Calculations on triclinic SbF₄ (space group P1, #1) with r2SCAN+D3(BJ) yield a cell volume of 144.9 Å³ and a number of formula units Z of 2.
With rVV10, we obtain for cubic Y₆LuScO₂ (space group Fm-3m, #225) a unit-cell volume of 942.3 Å³ and a number of formula units Z of 4.
With MACE-MPA-0 (machine-learned potential), we obtain for tetragonal Hf₂NiZnN (space group P4/nmm, #129) a unit cell volume of 139.2 Å³ and a number of formula units Z of 2.
Calculations on Rb2NaAuO (space group P4/mmm) with HSE06 yield a conventional cell volume (5 atoms) of 146.9 Å³.
With r2SCANh, we obtain for anatase (TiO₂) a conventional cell volume (Z = 4) of 135.6 Å³.
With PET-OMat-S+D3(BJ) (machine-learned potential), we obtain for monoclinic W₃MoS₆Se₂ (space group Cm, #8) a unit cell volume (24 atoms) of 435.0 Å³ and a volume per atom of 18.13 Å³.
Calculations on cubic LiSrHg₂ (space group Fm-3m, #225) with r2SCAN yield a cell volume of 419.2 Å³, a number of atoms in the cell of 16 and a volume per atom of 26.20 Å³.
With PBE, we obtain for Li2TaSbO6 (space group R-3) a cell volume (hexagonal axes) of 324.1 Å³ and a number of formula units Z of 3.
With PBEsol, we obtain for orthorhombic Mg₅Sb (space group Cmmm, #65) a cell volume V (12 atoms) of 269.5 Å³.
With HSE06, we obtain for B1 YN a volume of the unit cell (Z = 4) of 116.1 Å³.
Calculations on cubic LiPdH₃ (space group Pm-3m, #221) with r2SCAN yield a volume of the conventional unit cell (Z = 1) of 42.15 Å³.
With r2SCAN, we obtain for orthorhombic CeNi₆Si₂ (space group Cmcm, #63) a unit cell volume of 495.4 Å³ and a number of atoms in the cell of 36.
Calculations on trigonal Hf₂MoN₃ (space group P-3m1, #164) with PBE yield a unit-cell volume (Z = 1) of 67.28 Å³.
Calculations on orthorhombic Mo₂S₃Se (space group Pmn2₁, #31) with PBE+D3(BJ) yield a volume of the conventional unit cell of 214.7 Å³ and a number of formula units Z of 2.
With PET-OMat-S (machine-learned potential), we obtain for CaAg2SnSe4 (space group I-42m) a conventional cell volume of 482.9 Å³, a number of atoms in the cell of 16 and a volume per atom of 30.18 Å³.
Calculations on BaZn2As2 (space group P-3m1) with r2SCAN yield a cell volume of 120.6 Å³ and a number of atoms in the cell of 5.
Calculations on monoclinic MnPSe₃ (space group C2/m, #12) with r2SCAN+rVV10 yield a unit-cell volume of 472.4 Å³ and a number of atoms in the cell of 20.
With rigid-ion Morse (force field), we obtain for monoclinic MgZnGe₂O₆ (space group Cm, #8) a conventional cell volume of 217.1 Å³ and a number of atoms in the cell of 20.
Calculations on orthorhombic HfTaNi₄Si₄ (space group Cmmm, #65) with optPBE-vdW yield a volume of the conventional unit cell (Z = 2) of 268.6 Å³.
Calculations on hexagonal Rh₂Zn₃Sn₂ (space group P6₃/mmc, #194) with r2SCAN yield a cell volume (Z = 2) of 243.7 Å³ and a volume per atom of 17.41 Å³.
With PET-OMat-S (machine-learned potential), we obtain for Zr2Ni3Sn2 (space group R3m) a volume of the conventional unit cell (hexagonal axes, 21 atoms) of 362.6 Å³.
Calculations on ilmenite-type MgSnO₃ with PBEsol yield a unit cell volume (hexagonal axes, Z = 6) of 340.6 Å³.
With MACE-MPA-0+D3(BJ) (machine-learned potential), we obtain for orthorhombic KLi₂As (space group Pmmn, #59) a unit cell volume of 177.3 Å³ and a number of atoms in the cell of 8.
Calculations on Cd2Hg4S5Te (space group P3) with PBEsol yield a unit cell volume of 319.9 Å³, a number of formula units Z of 1 and a volume per atom of 26.66 Å³.
With PET-OMAD-S (machine-learned potential), we obtain for tetragonal In₂PSb (space group I-42d, #122) a volume of the unit cell (16 atoms) of 472.6 Å³.
With r2SCAN, we obtain for orthorhombic BaLaCuTe₃ (space group Pnma, #62) a cell volume V (24 atoms) of 815.8 Å³ and a volume per atom of 33.99 Å³.
Calculations on B2 NiZn with LDA yield a unit cell volume (Z = 1) of 22.26 Å³.
Calculations on tetragonal IrWO₄ (space group I4₁md, #109) with PBEsol yield a unit cell volume of 265.2 Å³ and a number of formula units Z of 4.
With BLYP, we obtain for hexagonal NbC (space group P6₃/mmc, #194) a conventional cell volume of 54.97 Å³, a number of formula units Z of 2 and a volume per atom of 13.74 Å³.
Calculations on Ta2Ru3Co3 (space group Pmmm) with PBE yield a cell volume (Z = 1) of 107.8 Å³.
Calculations on monoclinic Na₂BiSnCl₈ (space group P2/m, #10) with r2SCAN+rVV10 yield a cell volume V of 323.9 Å³ and a number of formula units Z of 1.
Calculations on VNO2F6 (space group Cmmm) with HSE06+D3 yield a volume of the unit cell (Z = 2) of 260.6 Å³ and a volume per atom of 13.03 Å³.